ordered Ta0.5Nb0.5N in Pmc21, no. 26
functional: OFR2
unit cell volume (8 atoms): 102.2 Å³

Pd3Cs2Te4 in Fmmm, no. 69
functional: r2SCAN meta-GGA
conventional cell volume (36 atoms): 1243 Å³
volume per atom: 34.53 Å³

VAg3S4 in P-43m, no. 215
functional: r²SCAN+rVV10
unit cell volume: 207.7 Å³
number of formula units Z: 1
volume per atom: 25.96 Å³

SnCd3Ag2 in C2/m, no. 12
functional: r2SCAN meta-GGA
unit cell volume: 249.1 Å³
number of formula units Z: 2

CoSn2 in I4/mcm
functional: r2SCAN meta-GGA
conventional cell volume: 216.1 Å³
number of formula units Z: 4

EuCoP2O7 in P-1
functional: r²SCAN+U
unit cell volume (Z = 2): 259.6 Å³
volume per atom: 11.80 Å³

W8SiGe3 in P422, no. 89
functional: r²SCAN+SOC
unit cell volume: 180.4 Å³
number of formula units Z: 1
volume per atom: 15.04 Å³

ZnCeSi in P63/mmc, no. 194
functional: r2SCAN meta-GGA
unit cell volume: 129.2 Å³
number of formula units Z: 2